Computed values

Compound; Space group; Theory; Result
CdZnTeSe; I2_12_12_1; r2SCAN+rVV10; "rms displacement along one axis at 298 K (Cd) 0.140 Å; rms displacement along one axis at 298 K (Zn) 0.129 Å; rms displacement along one axis at 298 K (Te) 0.115 Å; rms displacement along one axis at 298 K (Se) 0.115 Å"
Bi(BF4)3; P6_3/m; r²SCAN; "rms displacement along one axis at 298 K (Bi) 0.108 Å; rms displacement along one axis at 298 K (B) 0.116 Å; rms displacement along one axis at 298 K (F) 0.164 Å"
Na4PbO4; P-1; r²SCAN; "rms displacement along one axis at 298 K (Na) 0.117 Å; rms displacement along one axis at 298 K (Pb) 0.091 Å; rms displacement along one axis at 298 K (O) 0.113 Å"
monoclinic Cr3Se4; C2/m; r²SCAN; "rms displacement along one axis at 298 K (Cr) 0.084 Å; rms displacement along one axis at 298 K (Se) 0.085 Å"
Ba4HfRu3O12; R-3m; r²SCAN; "rms displacement along one axis at 298 K (Ba) 0.091 Å; rms displacement along one axis at 298 K (Hf) 0.060 Å; rms displacement along one axis at 298 K (Ru) 0.060 Å; rms displacement along one axis at 298 K (O) 0.090 Å"
NaAlH4; I41/a; r²SCAN; "rms displacement along one axis at 298 K (Na) 0.155 Å; rms displacement along one axis at 298 K (Al) 0.126 Å; rms displacement along one axis at 298 K (H) 0.186 Å"
L12-ordered CuAu3; -; r²SCAN; "rms displacement along one axis at 298 K (Cu) 0.118 Å; rms displacement along one axis at 298 K (Au) 0.098 Å"
Fe2CoGe; F-43m; r²SCAN; "rms displacement along one axis at 298 K (Fe) 0.066 Å; rms displacement along one axis at 298 K (Co) 0.069 Å; rms displacement along one axis at 298 K (Ge) 0.070 Å"
Cd4TeSe3; P-43m; r2SCAN+rVV10; "rms displacement along one axis at 298 K (Cd) 0.150 Å; rms displacement along one axis at 298 K (Te) 0.130 Å; rms displacement along one axis at 298 K (Se) 0.129 Å"
Fe2Co3; I4/mmm; r²SCAN; "rms displacement along one axis at 298 K (Fe) 0.059 Å; rms displacement along one axis at 298 K (Co) 0.059 Å"
La2ZrS5; Pnma; r²SCAN; "rms displacement along one axis at 298 K (La) 0.084 Å; rms displacement along one axis at 298 K (Zr) 0.078 Å; rms displacement along one axis at 298 K (S) 0.089 Å"
BaCa2Te3; P-3m1; r2SCAN+rVV10; "rms displacement along one axis at 298 K (Ba) 0.107 Å; rms displacement along one axis at 298 K (Ca) 0.111 Å; rms displacement along one axis at 298 K (Te) 0.104 Å"
CuAuIn2Te4; I-42m; r2SCAN+rVV10; "rms displacement along one axis at 298 K (Cu) 0.149 Å; rms displacement along one axis at 298 K (Au) 0.207 Å; rms displacement along one axis at 298 K (In) 0.127 Å; rms displacement along one axis at 298 K (Te) 0.124 Å"
Fe6GaSi; P4/mmm; r²SCAN; "rms displacement along one axis at 298 K (Fe) 0.068 Å; rms displacement along one axis at 298 K (Ga) 0.068 Å; rms displacement along one axis at 298 K (Si) 0.071 Å"
Cs2LiTlCl6; Fm-3m; r2SCAN+rVV10; "rms displacement along one axis at 298 K (Cs) 0.150 Å; rms displacement along one axis at 298 K (Li) 0.196 Å; rms displacement along one axis at 298 K (Tl) 0.110 Å; rms displacement along one axis at 298 K (Cl) 0.154 Å"
γ-LiFeO2; -; r2SCAN+U; "rms displacement along one axis at 298 K (Li) 0.134 Å; rms displacement along one axis at 298 K (Fe) 0.066 Å; rms displacement along one axis at 298 K (O) 0.072 Å"
Ag2CdP2S6; C2/c; r2SCAN+rVV10; "rms displacement along one axis at 298 K (Ag) 0.196 Å; rms displacement along one axis at 298 K (Cd) 0.133 Å; rms displacement along one axis at 298 K (P) 0.103 Å; rms displacement along one axis at 298 K (S) 0.119 Å"
Li2SiO3; Cmc2_1; r²SCAN; "rms displacement along one axis at 298 K (Li) 0.106 Å; rms displacement along one axis at 298 K (Si) 0.066 Å; rms displacement along one axis at 298 K (O) 0.084 Å"
CaAgP; Pnma; r²SCAN; "rms displacement along one axis at 298 K (Ca) 0.090 Å; rms displacement along one axis at 298 K (Ag) 0.115 Å; rms displacement along one axis at 298 K (P) 0.085 Å"
Na2TiCl4; Pbam; r2SCAN+U; "rms displacement along one axis at 298 K (Na) 0.167 Å; rms displacement along one axis at 298 K (Ti) 0.115 Å; rms displacement along one axis at 298 K (Cl) 0.132 Å"
Mg2Rh3O8; C2/m; r²SCAN; "rms displacement along one axis at 298 K (Mg) 0.082 Å; rms displacement along one axis at 298 K (Rh) 0.064 Å; rms displacement along one axis at 298 K (O) 0.080 Å"
TiFeAs; P-62m; r²SCAN; "rms displacement along one axis at 298 K (Ti) 0.069 Å; rms displacement along one axis at 298 K (Fe) 0.075 Å; rms displacement along one axis at 298 K (As) 0.066 Å"
FeCrTeO6; P42nm; r2SCAN+U; "rms displacement along one axis at 298 K (Fe) 0.061 Å; rms displacement along one axis at 298 K (Cr) 0.053 Å; rms displacement along one axis at 298 K (Te) 0.048 Å; rms displacement along one axis at 298 K (O) 0.070 Å"
BaAl4S7; Pmn21; r²SCAN; "rms displacement along one axis at 298 K (Ba) 0.164 Å; rms displacement along one axis at 298 K (Al) 0.100 Å; rms displacement along one axis at 298 K (S) 0.109 Å"